## Nd1 Os1 Si3 in #107
r²SCAN results
vibrational Helmholtz free energy at 50 K: 40 meV atom⁻¹
vibrational Helmholtz free energy at 100 K: 37 meV atom⁻¹
vibrational Helmholtz free energy at 200 K: 21 meV atom⁻¹
vibrational Helmholtz free energy at 298 K: -4 meV atom⁻¹
vibrational Helmholtz free energy at 600 K: -124 meV atom⁻¹
vibrational Helmholtz free energy at 1000 K: -341 meV atom⁻¹

## AgTaS3 in Cmcm
r²SCAN results
vibrational Helmholtz free energy at 50 K: 39 meV atom⁻¹
vibrational Helmholtz free energy at 100 K: 35 meV atom⁻¹
vibrational Helmholtz free energy at 200 K: 17 meV atom⁻¹
vibrational Helmholtz free energy at 298 K: -10 meV atom⁻¹
vibrational Helmholtz free energy at 600 K: -136 meV atom⁻¹
vibrational Helmholtz free energy at 1000 K: -360 meV atom⁻¹

## Cu1 In5 Se8 in #216
r2SCAN+rVV10 results
vibrational Helmholtz free energy at 50 K: 23 meV atom⁻¹
vibrational Helmholtz free energy at 100 K: 17 meV atom⁻¹
vibrational Helmholtz free energy at 200 K: -7 meV atom⁻¹
vibrational Helmholtz free energy at 298 K: -44 meV atom⁻¹
vibrational Helmholtz free energy at 600 K: -198 meV atom⁻¹
vibrational Helmholtz free energy at 1000 K: -463 meV atom⁻¹

## Ag2 O8 Pt3 in #12
r²SCAN results
vibrational Helmholtz free energy at 50 K: 64 meV atom⁻¹
vibrational Helmholtz free energy at 100 K: 61 meV atom⁻¹
vibrational Helmholtz free energy at 200 K: 50 meV atom⁻¹
vibrational Helmholtz free energy at 298 K: 31 meV atom⁻¹
vibrational Helmholtz free energy at 600 K: -63 meV atom⁻¹
vibrational Helmholtz free energy at 1000 K: -243 meV atom⁻¹

## o-SiP2 in #62
r2SCAN+rVV10 results
vibrational Helmholtz free energy at 50 K: 58 meV atom⁻¹
vibrational Helmholtz free energy at 100 K: 57 meV atom⁻¹
vibrational Helmholtz free energy at 200 K: 47 meV atom⁻¹
vibrational Helmholtz free energy at 298 K: 29 meV atom⁻¹
vibrational Helmholtz free energy at 600 K: -63 meV atom⁻¹
vibrational Helmholtz free energy at 1000 K: -241 meV atom⁻¹

## Te2 W1 in #187
r2SCAN+rVV10 results
vibrational Helmholtz free energy at 50 K: 26 meV atom⁻¹
vibrational Helmholtz free energy at 100 K: 21 meV atom⁻¹
vibrational Helmholtz free energy at 200 K: -1 meV atom⁻¹
vibrational Helmholtz free energy at 298 K: -34 meV atom⁻¹
vibrational Helmholtz free energy at 600 K: -180 meV atom⁻¹
vibrational Helmholtz free energy at 1000 K: -433 meV atom⁻¹

## Li2O2 in Pnma
r²SCAN results
vibrational Helmholtz free energy at 50 K: 74 meV atom⁻¹
vibrational Helmholtz free energy at 100 K: 74 meV atom⁻¹
vibrational Helmholtz free energy at 200 K: 68 meV atom⁻¹
vibrational Helmholtz free energy at 298 K: 56 meV atom⁻¹
vibrational Helmholtz free energy at 600 K: -16 meV atom⁻¹
vibrational Helmholtz free energy at 1000 K: -165 meV atom⁻¹

## Ca1 O6 Sn1 W1 in #163
r²SCAN results
vibrational Helmholtz free energy at 50 K: 68 meV atom⁻¹
vibrational Helmholtz free energy at 100 K: 66 meV atom⁻¹
vibrational Helmholtz free energy at 200 K: 56 meV atom⁻¹
vibrational Helmholtz free energy at 298 K: 39 meV atom⁻¹
vibrational Helmholtz free energy at 600 K: -48 meV atom⁻¹
vibrational Helmholtz free energy at 1000 K: -219 meV atom⁻¹

## Ca7 Ir2 Ni1 O12 in #155
r2SCAN+U results
vibrational Helmholtz free energy at 50 K: 56 meV atom⁻¹
vibrational Helmholtz free energy at 100 K: 54 meV atom⁻¹
vibrational Helmholtz free energy at 200 K: 44 meV atom⁻¹
vibrational Helmholtz free energy at 298 K: 26 meV atom⁻¹
vibrational Helmholtz free energy at 600 K: -69 meV atom⁻¹
vibrational Helmholtz free energy at 1000 K: -252 meV atom⁻¹

## Al9 Co3 Y2 in #63
r²SCAN results
vibrational Helmholtz free energy at 50 K: 46 meV atom⁻¹
vibrational Helmholtz free energy at 100 K: 45 meV atom⁻¹
vibrational Helmholtz free energy at 200 K: 34 meV atom⁻¹
vibrational Helmholtz free energy at 298 K: 14 meV atom⁻¹
vibrational Helmholtz free energy at 600 K: -88 meV atom⁻¹
vibrational Helmholtz free energy at 1000 K: -282 meV atom⁻¹

## MnTiO4 in P21/c
r2SCAN+U results
vibrational Helmholtz free energy at 50 K: 76 meV atom⁻¹
vibrational Helmholtz free energy at 100 K: 76 meV atom⁻¹
vibrational Helmholtz free energy at 200 K: 70 meV atom⁻¹
vibrational Helmholtz free energy at 298 K: 58 meV atom⁻¹
vibrational Helmholtz free energy at 600 K: -12 meV atom⁻¹
vibrational Helmholtz free energy at 1000 K: -160 meV atom⁻¹

## C10H8CdN6S2 in #64
r2SCAN+rVV10 results
vibrational Helmholtz free energy at 50 K: 180 meV atom⁻¹
vibrational Helmholtz free energy at 100 K: 178 meV atom⁻¹
vibrational Helmholtz free energy at 200 K: 170 meV atom⁻¹
vibrational Helmholtz free energy at 298 K: 157 meV atom⁻¹
vibrational Helmholtz free energy at 600 K: 96 meV atom⁻¹
vibrational Helmholtz free energy at 1000 K: -25 meV atom⁻¹

## CaB2C6 in Fmm2
r²SCAN results
vibrational Helmholtz free energy at 50 K: 142 meV atom⁻¹
vibrational Helmholtz free energy at 100 K: 141 meV atom⁻¹
vibrational Helmholtz free energy at 200 K: 137 meV atom⁻¹
vibrational Helmholtz free energy at 298 K: 130 meV atom⁻¹
vibrational Helmholtz free energy at 600 K: 84 meV atom⁻¹
vibrational Helmholtz free energy at 1000 K: -19 meV atom⁻¹

## Cr1 P4 in #15
r²SCAN results
vibrational Helmholtz free energy at 50 K: 60 meV atom⁻¹
vibrational Helmholtz free energy at 100 K: 59 meV atom⁻¹
vibrational Helmholtz free energy at 200 K: 51 meV atom⁻¹
vibrational Helmholtz free energy at 298 K: 36 meV atom⁻¹
vibrational Helmholtz free energy at 600 K: -49 meV atom⁻¹
vibrational Helmholtz free energy at 1000 K: -218 meV atom⁻¹

## Ca2ScVO6 in P21/c
r²SCAN results
vibrational Helmholtz free energy at 50 K: 63 meV atom⁻¹
vibrational Helmholtz free energy at 100 K: 62 meV atom⁻¹
vibrational Helmholtz free energy at 200 K: 54 meV atom⁻¹
vibrational Helmholtz free energy at 298 K: 38 meV atom⁻¹
vibrational Helmholtz free energy at 600 K: -48 meV atom⁻¹
vibrational Helmholtz free energy at 1000 K: -217 meV atom⁻¹

## YZr5O12 in P1
r²SCAN results
vibrational Helmholtz free energy at 50 K: 66 meV atom⁻¹
vibrational Helmholtz free energy at 100 K: 65 meV atom⁻¹
vibrational Helmholtz free energy at 200 K: 57 meV atom⁻¹
vibrational Helmholtz free energy at 298 K: 41 meV atom⁻¹
vibrational Helmholtz free energy at 600 K: -42 meV atom⁻¹
vibrational Helmholtz free energy at 1000 K: -208 meV atom⁻¹